Calculated properties

r2SCAN predicts that stannite copper zinc germanium selenide has a mean Bader basin volume V_Bader of Cu of 15.0 Å^3, a mean Bader basin volume V_Bader of Zn of 14.9 Å^3, a mean Bader basin volume V_Bader of Ge of 16.6 Å^3 and a mean Bader basin volume V_Bader of Se of 28.1 Å^3.